Calculated properties

Q: What does MPB, on r2SCAN with the gap of HSE06 give for NbBO4 (space group I41/amd)?
A: The smallest distance between the centers of two waveguides for 450 nm light is 595 nm.